First-principles data

- triclinic LuHf2TaO8 in P1, #1: r2SCANh unit cell volume 133.4 Å³, number of formula units Z 1
- beta-brass (CuZn) in Pm-3m: DFT (PBE) unit cell volume 25.91 Å³, number of formula units Z 1
- tetragonal Ca6CTeCl6 in P4/mmm, #123: optB86b-vdW unit cell volume (Z = 1) 362.7 Å³, volume per atom 25.90 Å³
- tetragonal AgPb3 in I4/mmm, #139: PET-OMat-S (machine-learned potential) unit cell volume 227.1 Å³, number of formula units Z 2
- Li2SrAg2P2 in R-3m: r2SCAN meta-GGA unit cell volume (hexagonal axes) 388.8 Å³, number of formula units Z 3
- rhombohedral Al2B3N5 in R3m, #160: PET-OMat-S (machine-learned potential) unit cell volume (hexagonal axes, Z = 3) 233.6 Å³
- tetragonal WCo5NiAl in P4/mmm, #123: r2SCAN meta-GGA unit cell volume 91.68 Å³, number of atoms in the cell 8, volume per atom 11.46 Å³
- Sc2CrMn2Fe in C2/m: MACE-MPA-0 (machine-learned potential) unit cell volume 173.9 Å³, number of formula units Z 2
- tetragonal Fr2NaLiTe2 in P-4m2, #115: HSE06 hybrid DFT unit cell volume 236.9 Å³, number of formula units Z 1
- HfTiH3 in Cmme: DFT (PBEsol) unit cell volume 180.4 Å³, number of atoms in the cell 20
- rhombohedral ThUN2 in R-3m, #166: r2SCAN meta-GGA unit cell volume (hexagonal axes, 12 atoms) 191.2 Å³, volume per atom 15.93 Å³
- CdHfAs2 in R-3m: DFT (PBEsol) unit cell volume (hexagonal axes, Z = 3) 253.7 Å³, volume per atom 21.14 Å³
- K2Cd3Br8 in C2/m: r2SCAN+rVV10 unit cell volume 855.7 Å³, number of formula units Z 2
- rhombohedral In2GaAl2Sb5 in R3m, #160: AM05 unit cell volume (hexagonal axes) 944.5 Å³, number of formula units Z 3
- monoclinic FeZrF6 in C2/m, #12: r2SCAN meta-GGA unit cell volume (Z = 2) 258.4 Å³
- rhombohedral BiSbTe3 in R3m, #160: PET-OMAD-S+D3(BJ) (machine-learned potential) unit cell volume (hexagonal axes) 458.4 Å³, number of atoms in the cell 15, volume per atom 30.56 Å³
- tetragonal TaGa2Al3 in P-4m2, #115: r2SCAN meta-GGA unit cell volume (6 atoms) 100.5 Å³
- orthorhombic AgY2Zn8In in Pmmm, #47: vdW-DF-C09 unit cell volume 207.5 Å³, number of formula units Z 1, volume per atom 17.29 Å³
- tetragonal CaCo7Si3 in I4/mmm, #139: r2SCAN meta-GGA unit cell volume (44 atoms) 558.4 Å³
- cubic Li2TlSb in Fm-3m, #225: r2SCAN meta-GGA unit cell volume 349.9 Å³, number of atoms in the cell 16
- tetragonal Sc4Zr4Pt7Cu in P4/mmm, #123: DFT (PBEsol) unit cell volume (16 atoms) 283.4 Å³
- tetragonal titanium monosilicide in P4/mmm, #123: DFT-LDA unit cell volume (2 atoms) 27.44 Å³
- CH4N2O in P21212: rVV10 unit cell volume (16 atoms) 134.2 Å³
- AgCoTe4 in P21/c: r2SCAN+rVV10 unit cell volume 291.2 Å³, number of formula units Z 2